Task: estimate the HISS+SOC result for Cd5ZnSeS3Te2 (Cm).
Answer: volume of the unit cell 663.2 Å³ and number of formula units Z 2

Task: estimate the PBEsol result for MgBiS2Br (C2/m).
Answer: volume of the unit cell (20 atoms) 463.9 Å³

Task: estimate the PBE result for ferroelectric LiNbO3 (R3c).
Answer: volume of the unit cell (hexagonal axes) 327.4 Å³, number of formula units Z 6 and volume per atom 10.91 Å³

Q: What does r2SCAN give for NbVCo2Si2 (P-4m2)?
A: The volume of the unit cell is 83.10 Å³ and the number of formula units Z is 1.

Q: What does PBE give for ordered InP₀.₅As₀.₅ (P3m1, trigonal)?
A: The volume of the unit cell (4 atoms) is 112.0 Å³ and the volume per atom is 28.01 Å³.

Task: estimate the PBEsol result for BeHgS₂ (Cm, monoclinic).
Answer: volume of the unit cell 302.0 Å³ and number of atoms in the cell 16

Task: estimate the r2SCAN result for SnPbPo₂ (R-3m, rhombohedral).
Answer: volume of the unit cell (hexagonal axes, 12 atoms) 429.4 Å³

Task: estimate the PBEsol result for Zn₃Sr₂O₅ (Immm, orthorhombic).
Answer: volume of the unit cell (20 atoms) 255.3 Å³

Q: What does LDA give for aluminum sulfide (Al₂S₃) (R-3, rhombohedral)?
A: The volume of the unit cell (hexagonal axes, Z = 6) is 511.7 Å³.

Q: What does AM05 give for ordered Al₀.₅In₀.₅N (P-4m2, tetragonal)?
A: The volume of the unit cell is 51.09 Å³, the number of atoms in the cell is 4 and the volume per atom is 12.77 Å³.

Q: What does PET-OMat-S (machine-learned potential) give for ordered Na₀.₅Li₀.₅Cl (P4/mmm, tetragonal)?
A: The volume of the unit cell (4 atoms) is 81.60 Å³.

Task: estimate the MACE-MPA-0 (machine-learned potential) result for Ni₄GdGe (Cmmm, orthorhombic).
Answer: volume of the unit cell (Z = 2) 171.1 Å³

Task: estimate the r2SCAN result for BiKSTe (Cm, monoclinic).
Answer: volume of the unit cell (32 atoms) 1068 Å³ and volume per atom 33.38 Å³

Q: What does r2SCAN give for Al₃GaInY₂As₇ (Cm, monoclinic)?
A: The volume of the unit cell is 740.1 Å³ and the number of formula units Z is 2.

Task: estimate the HISS result for C40 titanium disilicide.
Answer: volume of the unit cell (9 atoms) 123.1 Å³

Q: What does r2SCAN give for BiZr7W16O64 (P1)?
A: The volume of the unit cell is 3122 Å³ and the number of atoms in the cell is 176.

Task: estimate the PBEsol result for BeZn3SeTeS2 (Pmm2).
Answer: volume of the unit cell 163.9 Å³ and number of formula units Z 1

Task: estimate the r2SCAN+rVV10 result for sodium dimolybdate (Na₂Mo₂O₇) (Cmce, orthorhombic).
Answer: volume of the unit cell (88 atoms) 1228 Å³

Task: estimate the WC result for Sr2SiPtO6 (I4/m).
Answer: volume of the unit cell 223.1 Å³ and number of formula units Z 2

Q: What does PBE+D3(BJ) give for Sn₃S₅Se (P3m1, trigonal)?
A: The volume of the unit cell is 207.1 Å³ and the number of atoms in the cell is 9.

Task: estimate the Stillinger-Weber (force field) result for Hg5Se2Te3 (C2).
Answer: volume of the unit cell (20 atoms) 627.5 Å³

Task: estimate the AM05 result for Bi₂Sb₄O₈BrCl (I4/mmm, tetragonal).
Answer: volume of the unit cell 532.7 Å³ and number of formula units Z 2

Task: estimate the r2SCAN result for ZnSiF6 (R-3).
Answer: volume of the unit cell (hexagonal axes) 265.0 Å³ and number of formula units Z 3

Task: estimate the HSE06 result for Li2PbO2 (Fdd2).
Answer: volume of the unit cell (40 atoms) 534.0 Å³